First-principles data

| crystal | symmetry | theory | remark | result |
|---|---|---|---|---|
| NiLa2Ba2Te2O12 | R-3 | r2SCAN+U | - | nearest-neighbour bond length d(Te–O) 1.89 Å; nearest-neighbour bond length d(Ni–O) 2.09 Å; nearest-neighbour bond length d(La–O) 2.52 Å; nearest-neighbour bond length d(Ba–O) 2.70 Å |
| C6H4Cu2N4S2 | P21/c | r2SCAN with spin–orbit coupling | The undoped crystal's own electrons and holes change the coefficient by 10 μV/K or more up to 10¹⁹ per cm³ at 900 K, and the second set's often at heavier doping and lower temperature too. Those values hang on the gap, and on giving electrons and holes the same relaxation time. r2SCAN usually makes a gap too narrow. HSE06 gives these bands a gap of 2.05 eV | σ/τ (undoped, best-conducting axis, 600 K) 0.0012 ×10¹⁸ per Ω m s; σ/τ (undoped, best-conducting axis, 900 K) 0.053 ×10¹⁸ per Ω m s; undoped σ/τ along the second-best conducting axis at 600 K 0.00036 ×10¹⁸ per Ω m s; undoped σ/τ along the second-best conducting axis at 900 K 0.016 ×10¹⁸ per Ω m s |
| non-crystalline Si0.57Al0.34Y0.09O1.785 | - | r²SCAN | a learned potential made the glass | ε(0) 6.803 |
| Be2MgP2 | P-3m1 | r2SCAN shifted to the HSE06 gap | - | theoretical offset of the absorption onset above the band gap 2.51 eV; lowest photon energy with direct absorption coefficient α_dir ≥ 10 μm⁻¹ 4.06 eV; absorption coefficient at 589 nm from direct transitions 0.00 per μm; ideal PCE at 0.5 μm absorber thickness (direct transitions only) 0.1 % |
| ordered ZnSe0.4Te0.6 | I-4m2 | PBEsol | - | V/N 25.6 A^3/atom |
| Pt2NiMo | Pmmm | r²SCAN | - | Pt–Pt nearest-neighbor distance 2.63 Å; nearest-neighbour bond length d(Mo–Ni) 2.67 Å |
| TiSrF5 | P21/c | r2SCAN+U | - | magnetic moment per atom 0.00 Bohr magnetons per atom |
| Mo7La7O30 | R-3 | r2SCAN+U | - | ΔEf -2.84 eV per atom |